First-principles data

Calculations on Ca2 Ni2 Zn1 (Immm) with DFT (r2SCAN) yield a conventional cell volume of 188.6 Å³ and a number of atoms in the cell of 10.
With r²SCAN+D3(BJ), we obtain for α-BiI (C2/m) a conventional cell volume (Z = 16) of 1302 Å³.